At the r2SCAN+rVV10 level, Hf2Se3S (P-3m1) shows an isochoric heat capacity (50 K) of 48.0 J/(mol K), an isochoric heat capacity (100 K) of 97.8 J/(mol K), an isochoric heat capacity (200 K) of 132.0 J/(mol K), an isochoric heat capacity (298 K) of 141.6 J/(mol K), an isochoric heat capacity (600 K) of 147.6 J/(mol K) and an isochoric heat capacity (1000 K) of 148.8 J/(mol K).
At the r²SCAN level, CaPt$_3$Sn$_2$ (P6/mmm) shows an energy above hull of 169 meV/atom, a cohesive energy of 4.91 eV/atom, a states at Fermi level of 0.61 per eV per atom, an unenhanced Sommerfeld coefficient of 8.64 mJ/(mol K²), a density of 11.65 g/cm³ and a formation energy with spin-orbit coupling of -0.604 eV/atom.
According to r²SCAN, Sr$_2$Pt$_3$AlSi$_4$ (P$\bar{4}$m2) has an energy above hull of 36 meV/atom, a cohesive energy of 5.16 eV/atom, a states at Fermi level of 0.35 per eV per atom, an unenhanced Sommerfeld coefficient of 8.2 mJ/(mol K²), a density of 8.09 g/cm³ and a formation energy with spin-orbit coupling of -0.863 eV/atom.
At the r2SCAN+rVV10 level, amorphous Si69P21Sr10 oxide (remark: a learned potential made the glass; the cells have voids) shows a vibrational entropy at 300 K of 1.85 k_B per atom and a zero-point energy of 102 meV/atom.
According to r²SCAN, Tm$_2$OS$_2$ (P2$_1$/c) has an isochoric heat capacity (50 K) of 27.5 J/(mol K), an isochoric heat capacity (100 K) of 62.0 J/(mol K), an isochoric heat capacity (200 K) of 97.0 J/(mol K), an isochoric heat capacity (298 K) of 110.0 J/(mol K), an isochoric heat capacity (600 K) of 120.5 J/(mol K) and an isochoric heat capacity (1000 K) of 123.0 J/(mol K).
In experiments on Al2S3 (P61), the heat capacity is 105.1 J/(mol K) (single crystal, 298 K). According to r2SCAN, harmonic, at constant volume, aluminium sulfide (Al$_2$S$_3$) (R$\bar{3}$c) has a harmonic heat capacity at 298 K by r2SCAN of 106.5 J/(mol K).
According to r2SCAN+rVV10, Y$_5$Te$_5$S$_2$ (C2/m) has an energy above hull of 49 meV/atom, a cohesive energy of 5.22 eV/atom, a states at Fermi level of 0.16 per eV per atom, an unenhanced Sommerfeld coefficient of 4.6 mJ/(mol K²), a density of 5.50 g/cm³ and a formation energy with spin-orbit coupling of -1.847 eV/atom.
At the r²SCAN level, Y4NiSe2S (P2/m) shows an energy above hull of 38 meV/atom, a cohesive energy of 5.32 eV/atom, a states at Fermi level of 0.45 per eV per atom, an unenhanced Sommerfeld coefficient of 8.56 mJ/(mol K²) and a density of 5.44 g/cm³.
At the PBEsol+DMFT level, Zr$_2$WCr$_3$ (R$\bar{3}$m) shows an electronic heat capacity coefficient γ of 9.732 mJ/(mol K²).
In the lab, USbAs (P4/nmm) shows a density of 9.9 g/cm³ (Cu2Sb type, X-ray density, X-ray diffraction). At the r²SCAN level, USbAs (P4/nmm) shows an energy above hull of 23 meV/atom, a cohesive energy of 4.40 eV/atom, a states at Fermi level of 0.29 per eV per atom, an unenhanced Sommerfeld coefficient of 2.01 mJ/(mol K²), a density of 9.68 g/cm³ and a formation energy with spin-orbit coupling of -0.786 eV/atom.
According to r2SCAN+rVV10, glassy Ga$_2$O$_3$-doped SnO$_2$ (13.6 mol% Ga$_2$O$_3$) (remark: a learned potential made the glass) has a vibrational entropy at 300 K of 2.31 k_B per atom and a zero-point energy of 69.7 meV/atom.
At the r2SCAN, harmonic, at constant volume level, Na$_3$HgF$_7$ (Cm) shows a harmonic heat capacity at 298 K by r2SCAN of 248 J/(mol K).